First-principles data

Calculations on a bilayer with HfNI on top of MoTeSe with r²SCAN+rVV10 yield a binding energy of 16.6 meV/Å², a spacing of 3.61 Å and an interface dipole of -0.132 eV.

With r²SCAN+rVV10, we obtain for a bilayer with BiTeI on top of InSe a binding energy of 10.64 meV/Å² and a spacing of 3.612 Å.

With r²SCAN+rVV10, we obtain for a bilayer with HfSe2 on top of Mo0.5W0.5Te2 a binding energy of 15.5 meV/Å², a spacing of 3.66 Å and an interface dipole of 0.131 eV.

With r²SCAN+rVV10, we obtain for a bilayer with TiNBr on top of MoSi2N4 (remark: unreliable, as it has next to no gap) a binding energy of 15.5 meV/Å², a spacing of 3.35 Å and an interface dipole of 0.231 eV.